HSE06 predicts that a vacancy on the O sublattice adjacent to a Sc substitutional on Hf in HfO2 (hafnium oxide) (Pca2_1) has a complex binding energy for Sc_Hf⁰ + V_O²⁺ -> (Sc_Hf-V_O)²⁺ (positive means attraction) of 0.50 eV, a complex binding energy for Sc_Hf⁻ + V_O²⁺ -> (Sc_Hf-V_O)⁺ (positive means attraction) of 0.82 eV, a complex binding energy for Sc_Hf⁻ + V_O⁺ -> (Sc_Hf-V_O)⁰ (positive means attraction) of 0.47 eV and a complex binding energy for Sc_Hf⁻ + V_O⁰ -> (Sc_Hf-V_O)⁻ (positive means attraction) of 0.02 eV.

r²SCAN gives H in an interstitial position adjacent to a C antisite on the Si site in 3C-SiC (F-43m) a complex binding energy for C_Si⁰ + H_i⁺ -> (C_Si-H_i)⁺ (positive means attraction) of 1.61 eV.

PBE0 gives H in an interstitial position adjacent to a N substitutional on O in monoclinic ZrO2 (P2_1/c) a complex binding energy for N_O⁺ + H_i⁺ -> (N_O-H_i)²⁺ (positive means attraction) of 0.75 eV, a complex binding energy for N_O⁻ + H_i⁺ -> (N_O-H_i)⁰ (positive means attraction) of 0.79 eV and a complex binding energy for N_O⁻ + H_i⁻ -> (N_O-H_i)²⁻ (positive means attraction) of -0.16 eV.

PBE0 predicts that F in an interstitial position adjacent to a N substitutional on O in InGaZnO4 (indium gallium zinc oxide) (P2/m) (an ordered alloy) (remark: N_O–F_i(+2) can rearrange into a lower defect; N_O–F_i can rearrange into a lower defect; the host may rearrange around N_O(+3); N_O(+3) may not be converged; F_i can rearrange into a lower defect) has a complex binding energy for N_O³⁺ + F_i⁻ -> (N_O-F_i)²⁺ (positive means attraction) of 1.38 eV.

PBE0 gives Li in an interstitial position adjacent to a S substitutional on O in B4 ZnO a complex binding energy for S_O⁰ + Li_i⁺ -> (S_O-Li_i)⁺ (positive means attraction) of 0.14 eV.

r²SCAN gives C on N's site next to Hf on Si's site in beta-Si3N4 (P63/m) a complex binding energy for C_N⁺ + Hf_Si⁰ -> (C_N-Hf_Si)⁺ (positive means attraction) of -0.42 eV, a complex binding energy for C_N⁰ + Hf_Si⁰ -> (C_N-Hf_Si)⁰ (positive means attraction) of -0.56 eV and a complex binding energy for C_N⁻ + Hf_Si⁰ -> (C_N-Hf_Si)⁻ (positive means attraction) of -0.27 eV.

HSE06 predicts that a Hf substitutional on Al adjacent to a Ga substitutional on Al in theta-Al2O3 has a complex binding energy for Ga_Al⁰ + Hf_Al⁺ -> (Ga_Al-Hf_Al)⁺ (positive means attraction) of -0.02 eV and a complex binding energy for Ga_Al⁰ + Hf_Al⁻ -> (Ga_Al-Hf_Al)⁻ (positive means attraction) of 0.73 eV.

PBE0 predicts that a Mg substitutional on Al adjacent to a C substitutional on N in wurtzite AlN (remark: C_N–Mg_Al(+5) can rearrange into a lower defect; C_N–Mg_Al(+5) may not be converged; C_N(+5) may not be converged) has a complex binding energy for C_N⁵⁺ + Mg_Al⁰ -> (C_N-Mg_Al)⁵⁺ (positive means attraction) of 2.90 eV.

r²SCAN gives a Mg substitutional on Ga adjacent to a Mg substitutional on Ga in β-Ga2O3 a complex binding energy for Mg_Ga⁰ + Mg_Ga⁰ -> (Mg_Ga-Mg_Ga)⁰ (positive means attraction) of -0.12 eV, a complex binding energy for Mg_Ga⁻ + Mg_Ga⁰ -> (Mg_Ga-Mg_Ga)⁻ (positive means attraction) of -0.07 eV and a complex binding energy for Mg_Ga⁻ + Mg_Ga⁻ -> (Mg_Ga-Mg_Ga)²⁻ (positive means attraction) of -0.46 eV.

r²SCAN predicts that a F substitutional on O adjacent to an As substitutional on Ge in argutite (GeO2) has a complex binding energy for As_Ge⁺ + F_O⁺ -> (As_Ge-F_O)²⁺ (positive means attraction) of -0.56 eV and a complex binding energy for As_Ge⁻ + F_O⁺ -> (As_Ge-F_O)⁰ (positive means attraction) of 1.22 eV.

HSE06 gives N on S's site next to a vacancy of Mo in 2H-MoS2 (P63/mmc) (remark: N_S–v_Mo(-1) can rearrange into a lower defect; N_S–v_Mo can rearrange into a lower defect) a complex binding energy for EF at midgap (positive means attraction) of 0.10 eV.

HSE06 predicts that H in an interstitial position adjacent to a Fe substitutional on Ga in wurtzite GaN has a complex binding energy for Fe_Ga⁰ + H_i⁺ -> (Fe_Ga-H_i)⁺ (positive means attraction) of 0.22 eV and a complex binding energy for Fe_Ga⁻ + H_i⁺ -> (Fe_Ga-H_i)⁰ (positive means attraction) of 1.58 eV.